Computed values

Crystal & Space group & System & Functional & Remark & Result \\
\hline
chromium gallium germanide (CrGa$_{4}$Ge) & C2/m, no. 12 & - & r2SCAN & - & heat of formation -0.01 eV atom⁻¹ \\
lanthanum nickel copper carbide (La$_{2}$NiCuC) & P4/mmm, no. 123 & - & r2SCAN & - & worst-axis resistivity scaling figure of merit ρ$_{0}$ × λ 16.6 ×10⁻¹⁶ Ω m² \\
P4/nmm Bi$_{2}$OS$_{2}$(001)/Fm-3m cadmium fluoride (110) & - & - & r²SCAN+rVV10 & - & interfacial work of separation 0.56 J/m2; smallest cross-interface atomic separation 2.71 Å; interface dipole -0.12 eV \\
lithium cerium scandium telluride (Li$_{3}$CeSc$_{2}$Te$_{6}$) & C2/m, no. 12 & - & r²SCAN+rVV10 & - & DOS effective mass m$_{d}$* of the conduction band 1.2 m₀; effective DOS N$_{c}$ (T = 300 K) 3.5e+19 cm⁻³; separation between the lowest conduction band and the next one of the same spin 0.00 eV; valence band DOS mass 23 m₀; effective DOS N$_{v}$ (T = 300 K) 2.8e+21 cm⁻³; energy offset ΔE to the next same-spin valence band 0.59 eV \\
BNa$_{3}$P$_{2}$ & P2$_{1}$/c, no. 14 & C atom occupying a P lattice site, Wyckoff position 4e at (0.45, 0.06, 0.73) & HSE06 & further charges may be stable & (0/1-) thermodynamic transition level above the valence band edge 0.75 eV; (0/1-) thermodynamic transition level below the conduction band edge 1.85 eV \\
BaCaMgPSb & Cmc2$_{1}$, no. 36 & Li atom occupying a Ca lattice site & r²SCAN+rVV10 with HSE06 band edges & further charges may be stable & (0/1-) thermodynamic transition level above the valence band edge 0.09 eV; (0/1-) thermodynamic transition level below the conduction band edge 1.21 eV \\
Fr2HfS3 & Cmcm & - & r²SCAN+rVV10 & - & hole effective mass along the c axis 0.27 m₀; hole effective mass along b 4.4 m₀; hole effective mass along a 34 m₀ \\
yttrium ruthenium iridium germanide (Y$_{2}$Ru$_{3}$IrGe$_{4}$) & P-4m2, no. 115 & - & r2SCAN & - & 400–700 nm absorption cross section per volume of a sphere in water in the small-particle limit 17 μm²/μm³; 700–1350 nm absorption cross section per volume of a sphere in water in the small-particle limit 7.8 μm²/μm³ \\
BaPtGa3 & Cmcm & - & r2SCAN & - & first-neighbor distance r(Pt–Ga) 2.57 Å; first-neighbor distance r(Ba–Ga) 3.35 Å \\
Ca$_{5}$Ge$_{3}$O$_{11}$ & P-1, no. 2 & Ca-on-Ge antisite defect, Wyckoff 2i, at 0.45 0.43 0.27 in direct coordinates & r²SCAN with HSE06 band edges & further charges may be stable & zero-phonon energy for electron capture at a centre of charge -1 2.41 eV; Franck–Condon shift for electron capture at charge -1 1.31 eV; average phonon energy ⟨ħω⟩ for electron trapping at a defect of charge -1 51 meV; Huang–Rhys factor (lower bound) for electron capture in the -1 charge state 25.5; classical energy barrier to non-radiative electron capture by the defect in charge state -1 0.23 eV; PL peak position for radiative electron capture by the -1 charge state 1.10 eV \\
Ba$_{2}$La$_{2}$NiO$_{12}$W$_{2}$ & R-3m, no. 166 & - & r²SCAN+U & - & energy above the convex hull 20 meV/atom; calculated density 7.69 g/cm^3 \\
Ca$_{2}$Ge$_{7}$O$_{16}$ & P-4b2, no. 117 & N atom occupying an O lattice site, Wyckoff 8i, x = 0.07, y = 0.86, z = 0.34, growth conditions giving the defect its lowest formation energy & r²SCAN with HSE06 band edges & - & defect formation energy E^f for a mid-gap Fermi level 2.79 eV \\
AgCoF5 & C2/m & - & r²SCAN+U & - & first-neighbor distance r(Co–F) 1.84 Å; first-neighbor distance r(Ag–F) 2.09 Å \\
indium chromium fluoride (In$_{2}$Cr$_{2}$F$_{7}$) & Cmmm, no. 65 & - & r²SCAN+U & - & abs(C$_{Q}$) for Cr 36.3 MHz; frequency of the uppermost Cr NQR line 18.9 MHz \\
lutetium bismuth oxide (LuBiO$_{3}$) & C2/c, no. 15 & (11-1) slab, top layer O, then BiO$_{2}$, from the bulk band edges & r2SCAN & - & surface ionization energy 6.66 eV \\
strontium yttrium osmium oxide (Sr$_{2}$YOsO$_{6}$) & P2$_{1}$/c, no. 14 & - & r2SCAN & - & heat of formation -2.75 eV atom⁻¹ \\